Computed values

1. Zn₂SnSiP₄ in #82: r2SCAN + spin-orbit coupling intrinsic electrical conductivity divided by the relaxation time at 900 K 0.00094 ×10¹⁸ per Ω m s
2. BAlPSb in #115: PET-OMAD-S (machine-learned potential) compression modulus 88 GPa
3. Nb₇Ge in #139, +1.5% [110] uniaxial strain: SOGGA calculated band gap E_g 0.00 eV
4. lithium tetrafluoroaluminate (LiAlF₄) in #15: r2SCAN meta-GGA hole effective mass along the b axis 3.7 m_0, hole effective mass along [001] 4.7 m_0
5. R3̄m YOF (0001) covered by P6₃/mmc Cr₂AlC (0001): r2SCAN+rVV10 (remark: this method failed a lab check: work of separation) work of separation W_sep 0.69 J/m^2
6. LiLaZn₂Ge₂ in #164: r2SCAN meta-GGA unscreened plasma energy of the conduction electrons 2.49 eV, minimum Drude plasma frequency over polarization directions 2.19 eV, first (lowest) plasmon energy 13.67 eV, solar absorptance α_s (opaque) 49 %, daylight transmittance of a 10 nm film 22 %, width of the photon-energy range with hyperbolic dispersion 0.00 eV
7. W (110) on C (110) (diamond structure): r2SCAN+rVV10 (remark: this method failed its lab check) work of separation W_sep 5.70 J/m^2, work of adhesion W_ad (at most 2γ_metal) 5.70 J/m^2, Young–Dupré contact angle 63 degrees; vs experimental value: W on C (graphite): work of adhesion 0.014 J/m² (in dry N2, not clean surfaces in vacuum; DMT contact model, AFM colloidal probe pull-off)
8. TiRh4ZnCdAl in P4/mmm, 1 + 1 superlattice: PET-MAD-S 1.6 (machine-learned potential) ΔE_f -0.72 eV/atom
9. Ba₃WInP₄ in #182: r2SCAN meta-GGA theoretical density 5.34 g cm⁻³, energy relative to competing phases 298 meV atom⁻¹, cohesive energy E_c 4.03 eV/atom, DOS at the Fermi level 0.56 per eV per atom
10. Tl2Cu2TiSe4 in C2/m: DFT (PBEsol) ΔE_f -0.56 eV/atom
11. HfTiAg2Ge4 in P4mm: r2SCAN meta-GGA total DOS at the Fermi energy calculated with SOC 0.40 per eV per atom
12. Zr₃MoN₅ in #12: r2SCAN meta-GGA V/N 11.7 Å3/atom